Computed values

Within r²SCAN+rVV10, W2Au3P5 [Pmn2_1] is found to have a formation energy per atom of -0.18 eV per atom.

Within r²SCAN, ZnInGeN3 [Cc] is found to have a formation energy per atom of -0.23 eV per atom.

Within r²SCAN+rVV10, TbYSb2 [R-3m] is found to have a formation energy per atom of -1.41 eV per atom.

Ca3PbSn2O9 [P-3m1] was studied in HSE06, where its formation energy per atom equals -1.95 eV per atom.

Within r²SCAN+rVV10, SrCa2Sn3N6 [P-3m1] is found to have a formation energy per atom of -0.63 eV per atom.

Within r²SCAN+U, BaNi2HfO6 [C2/m] is found to have a formation energy per atom of -2.27 eV per atom.

Ba9In3O2 [P-3m1] was studied in r²SCAN+rVV10, where its formation energy per atom equals -1.10 eV per atom.

Ti6RhGa5 [Immm] was studied in r²SCAN, where its formation energy per atom equals -0.57 eV per atom.

hexagonal tantalum disilicide was studied in MACE-MPA-0 (a learned potential that was trained on PBE), at its own relaxed structure and not DFT's, where its formation energy per atom equals -0.49 eV per atom. Experimentally, it has a formation enthalpy of -28 kcal/mol (298 K).

Zr5AsP4 [Immm] was studied in r²SCAN, where its formation energy per atom equals -1.46 eV per atom.

Within r²SCAN, HfNb4Si2Sb [C2/m] is found to have a formation energy per atom of -0.67 eV per atom.

Within MS0, BiScOS2 [P4/nmm] is found to have a formation energy per atom of -1.47 eV per atom.

CaLa3Sb4 [Pm-3m] was studied in r²SCAN+rVV10, where its formation energy per atom equals -1.34 eV per atom.

Within r²SCAN, Y12Al7Ge [I4/mcm] is found to have a formation energy per atom of -0.48 eV per atom.

Within r²SCAN, In4AsPSb2 [Cm] is found to have a formation energy per atom of -0.28 eV per atom.

Within r²SCAN+rVV10, WOSe [Pbca] is found to have a formation energy per atom of -1.30 eV per atom.

Within r²SCAN, BaY2Mg2C3 [P2_1/m] is found to have a formation energy per atom of -0.26 eV per atom.

Mg4HgS5 [R3m] was studied in HSE06, where its formation energy per atom equals -1.30 eV per atom.

Rb2NaLiO2 [Ibam] was studied in r²SCAN+rVV10, where its formation energy per atom equals -1.38 eV per atom.

Within PET-MAD-S 1.6 (machine-learned potential), InGa5N3As3 [P3m1] is found to have a formation energy per atom of -0.10 eV per atom.

Within r²SCAN, Sc3RuIn3Si2 [P-62m] is found to have a formation energy per atom of -0.54 eV per atom.

Within r²SCAN, LaCu2GeN [Cmcm] is found to have a formation energy per atom of -0.58 eV per atom.

Within PBEsol, Pt5InSi [P4/mmm] is found to have a formation energy per atom of -0.55 eV per atom.

NaZnBi [P4/nmm] was studied in r²SCAN+rVV10, where its formation energy per atom equals -0.26 eV per atom.